Simulation summary

With r2SCAN, we obtain for MnTi3O6 (R-3) a unit cell volume (hexagonal axes) of 633.0 Å³ and a number of atoms in the cell of 60. With PBEsol, we obtain for SrYF5 (Immm) a unit cell volume (14 atoms) of 272.3 Å³ and a volume per atom of 19.45 Å³. Calculations on La4SnPbO10 (P2/m) with HSE06 yield a volume of the unit cell (Z = 1) of 220.3 Å³. Calculations on Ru9Al (P-6m2) with GFN1-xTB (tight binding) yield a conventional cell volume of 138.8 Å³ and a number of atoms in the cell of 10. Calculations on TaW2 (P21/m) with LDA yield a cell volume of 95.34 Å³, a number of formula units Z of 2 and a volume per atom of 15.89 Å³. With PBE, we obtain for Ga2AlAs3 (Cm) a unit cell volume of 568.2 Å³, a number of formula units Z of 4 and a volume per atom of 23.68 Å³. With PBE0, we obtain for AcZrNbO6 (P312) a unit cell volume (Z = 1) of 134.6 Å³ and a volume per atom of 14.96 Å³. With r2SCAN+rVV10, we obtain for Rb3Y2TiTe6 (C2/m) a cell volume V (Z = 2) of 844.6 Å³. Calculations on Al4P3Sb (Amm2) with PET-MAD-S 1.6+D3(BJ) (machine-learned potential) yield a unit cell volume (16 atoms) of 356.4 Å³ and a volume per atom of 22.28 Å³. With PBEsol, we obtain for BaY3Al8 (P3m1) a volume of the unit cell (12 atoms) of 251.2 Å³. With EAM (force field), we obtain for PtNi3 (I4/mmm) a unit cell volume of 183.4 Å³ and a number of atoms in the cell of 16. Calculations on wurtzite gallium(III) nitride with MACE-MPA-0 (machine-learned potential) yield a volume of the unit cell (Z = 2) of 46.70 Å³.